crystal; symmetry; theory; remark; result
monoclinic NiPtCoFe; Cm; PBEsol; -; "unit cell volume (16 atoms) 191.0 Å³; volume per atom 11.93 Å³"
monoclinic GaNBr; C2/m; rVV10; -; "cell volume (Z = 4) 362.5 Å³; volume per atom 30.21 Å³"
tetragonal AgBaLiS2; I-4m2; HSE06; -; "volume of the conventional unit cell 216.1 Å³; number of atoms in the cell 10"
monoclinic C4O2Se4; P21/c; r2SCAN+D3(BJ); -; "cell volume 380.0 Å³; number of atoms in the cell 20"
Si8C2SnGe5; Fmm2; PET-OMat-S (machine-learned potential); -; "unit-cell volume 1222 Å³; number of formula units Z 4; volume per atom 19.09 Å³"
cubic WTa7; Pm-3; revTPSS; -; cell volume V (8 atoms) 142.1 Å³
tetragonal NdTe2; P4/nmm; r2SCAN+rVV10; -; "cell volume (Z = 2) 183.8 Å³; volume per atom 30.64 Å³"
tetragonal ordered Cd0.4Zn0.6Se; I-4m2; PBEsol; -; "cell volume 490.6 Å³; number of atoms in the cell 20"
cubic MoCo; Pm-3m; AM05; -; unit cell volume (Z = 1) 25.92 Å³
cubic Cr3Ge; Pm-3n; SevenNet-l3i5 (machine-learned potential); -; unit cell volume (Z = 2) 96.56 Å³
alpha-Bi2SeO5; Aem2; MACE-MPA-0+D3(BJ) (machine-learned potential); -; "unit-cell volume (Z = 8) 1033 Å³; volume per atom 16.14 Å³"
triclinic C18H12P4; P-1; rVV10; -; "cell volume 422.7 Å³; number of atoms in the cell 34; volume per atom 12.43 Å³"
orthorhombic Ga3Sc6CdMg2; Cmmm; PET-OMat-S (machine-learned potential); -; "conventional cell volume 497.8 Å³; number of formula units Z 2; volume per atom 20.74 Å³"
Cu10InSn; C2/m; vdW-DF3-opt2; -; "unit cell volume (24 atoms) 316.8 Å³; volume per atom 13.20 Å³"
orthorhombic Be3Sb2P4; P21212; r2SCAN+rVV10; -; "volume of the unit cell (18 atoms) 349.4 Å³; volume per atom 19.41 Å³"
orthorhombic NiCoMnV; Pmmm; MACE-MPA-0 (machine-learned potential); -; "unit-cell volume (Z = 1) 45.68 Å³; volume per atom 11.42 Å³"
orthorhombic CoVB; Cmcm; r²SCAN; -; "conventional cell volume (Z = 4) 116.0 Å³; volume per atom 9.670 Å³"
Pb3(AsO4)2; C2/c; r2SCANh; -; "unit-cell volume 799.8 Å³; number of atoms in the cell 52"
Sr2RuHfO6; P4/mmm; PBE; -; "unit cell volume 133.6 Å³; number of formula units Z 1"
tetragonal Sn3GeSe4; P4/mmm; PBEsol; -; "unit cell volume 201.1 Å³; number of formula units Z 1"
V2TaSn; Cmcm; BEEF-vdW; -; unit cell volume (Z = 4) 264.6 Å³
MnP-type NiSi; Pnma; GFN1-xTB (tight binding); doubtful: it relaxed to a cell whose proportions differ from the given one's by over 8%; volume of the conventional unit cell (Z = 4) 111.3 Å³
B27 FeB; -; r2SCAN+D4; -; "volume of the conventional unit cell (Z = 4) 64.32 Å³; volume per atom 8.040 Å³"
triclinic BaCsSi2NH6F22; P1; r²SCAN; -; volume of the unit cell (Z = 1) 455.7 Å³
monoclinic Pt6PdCoSi4; Pm; PET-OMat-S (machine-learned potential); -; cell volume (12 atoms) 174.6 Å³
orthorhombic Al2NiY; Cmcm; r2SCAN+D3; -; "cell volume V (16 atoms) 278.9 Å³; volume per atom 17.43 Å³"
tetragonal MoTaV4Zr2Ge4; I4mm; r²SCAN; -; cell volume (24 atoms) 378.5 Å³
tetragonal Sr2BaCl6; I4/mmm; r²SCAN; -; "volume of the unit cell 539.8 Å³; number of atoms in the cell 18"
monoclinic ordered AlP0.6As0.4; Cm; GFN1-xTB (tight binding); -; unit cell volume (20 atoms) 428.7 Å³
tetragonal Be2Rh2La; I4/mmm; r2SCAN+rVV10; -; "cell volume 156.8 Å³; number of formula units Z 2"
tetragonal NiRuSi2; P4mm; PET-OMat-S (machine-learned potential); -; unit cell volume (Z = 1) 50.06 Å³
monoclinic Cu3Pd2Y2; C2/m; r²SCAN; -; unit cell volume (Z = 2) 245.1 Å³